First-principles data

NpICl3 (P21/m, #11) | r2SCAN+rVV10 | energy above hull (E_hull) 151 meV/atom | atomisation energy per atom 3.94 eV atom⁻¹ | ρ_calc 4.69 g cm⁻³ | formation enthalpy with spin-orbit coupling -1.866 eV atom⁻¹
KNO3-IV | r2SCAN | 44 component of the elastic stiffness tensor in Voigt notation 10.2 GPa | 55 component of the elastic stiffness tensor in Voigt notation 12.9 GPa | 66 component of the elastic stiffness tensor in Voigt notation 12.0 GPa
CeHf7O16 (P-1), electrons | HSE06 (remark: The electrons are so heavy that they may hop rather than move in bands, which the calculation assumes) | thermoelectric power at 900 K and a carrier density of 1e+18 cm⁻³ -852 μV K⁻¹ | thermoelectric power at 900 K and a carrier density of 1e+19 cm⁻³ -653 μV K⁻¹ | thermoelectric power at 900 K and a carrier density of 1e+20 cm⁻³ -455 μV K⁻¹ | thermoelectric power at 900 K and a carrier density of 1e+21 cm⁻³ -256 μV K⁻¹
Au(111)/LiOH(001) | r2SCAN+rVV10 (remark: this method failed a lab check: work of separation) | work of separation (WoS) 0.394 J/m^2
Sr3Au5 (Cmcm) | r2SCAN | DOS at the Fermi level 0.33 per eV per atom
NdSb(100) on a CaHBr(001) substrate | r2SCAN+rVV10 with HSE06 band edges (remark: this method failed a lab check: a barrier's change between two metals on one substrate; 4f levels left out) | Schottky barrier height for electrons 1.47 eV | Schottky barrier height for holes 3.69 eV
MoSeS (P-6m2, #187), selenium vacancy (VSe), at the allowed chemical potentials that minimize its formation energy | r2SCAN+rVV10 with HSE06 band edges | formation energy with the Fermi level at midgap 1.59 eV
Bi2Cu2O2TeSe (P4mm, #99) | r2SCAN + spin-orbit coupling (remark: The undoped crystal's own electrons and holes change the coefficient by 10 μV/K or more up to 10²⁰ per cm³ at 300 K, up to 10²⁰ at 600 K and up to 10²¹ at 900 K, and the second set's often at heavier doping and lower temperature too. Those values, of which some even have their sign reversed, hang on the gap, and on giving electrons and holes the same relaxation time. r2SCAN can close a real gap. HSE06 gives these bands a gap of 0.24 eV) | Seebeck coefficient S of the undoped material at 300 K 19 μV K⁻¹ | Seebeck coefficient S of the undoped material at 600 K 11 μV K⁻¹ | Seebeck coefficient S of the undoped material at 900 K -15 μV K⁻¹